Calculated properties

revTPSS run on Hf2VPb (space group P4/mmm) finished: volume = 19.7 Å³/atom
DFT-r2SCAN run on MoPd12In3 (space group P4/mmm) finished: mean field temperature = 137 K, Curie Weiss temperature = 137 K, magnon bandwidth = 212 meV